DFT results

[r2SCAN+SOC] half-Heusler ZrIrSb: spin-orbit splitting energy Δ_0 of the valence band = 0.63 eV, VB spin splitting = 0.00 meV, energy separation of the spin-split conduction bands = 0.00 meV
[r2SCAN+SOC] RaBrF (P4/nmm, tetragonal): spin-orbit splitting energy Δ_0 of the valence band = 0.64 eV, VB spin splitting = 0.00 meV, k-linear spin-splitting coefficient of the valence band = 0.00 eV Å, energy separation of the spin-split conduction bands = 0.00 meV, linear spin-splitting coefficient of the conduction band = 0.00 eV Å